BiAl₃Te₆ (C2) by r²SCAN+rVV10 → cell volume V (40 atoms) 1372 Å³, volume per atom 34.30 Å³
VWC (P31m) by DFT-PBEsol → cell volume V 103.1 Å³, number of formula units Z 3
WB₂ (R-3m) by PET-OMat-S (machine-learned potential) → volume of the unit cell (hexagonal axes, Z = 6) 166.2 Å³
BaAu₂Si₂ (Fmmm) by SevenNet-0 (machine-learned potential) → unit cell volume 436.6 Å³, number of formula units Z 4
ZrIrGe (Pnma) by SevenNet-0 (machine-learned potential) → unit cell volume (Z = 4) 205.5 Å³
In₂(NO₂)Cl₅ (C2) by rev-vdW-DF2 → unit cell volume 486.0 Å³, number of atoms in the cell 20
ErZn₁₂ (I4/mmm) by DFT-r2SCAN → unit-cell volume 389.2 Å³, number of atoms in the cell 26, volume per atom 14.97 Å³
rhombohedral BiFeO₃ by DFT-PBEsol → cell volume V (hexagonal axes) 363.3 Å³, number of atoms in the cell 30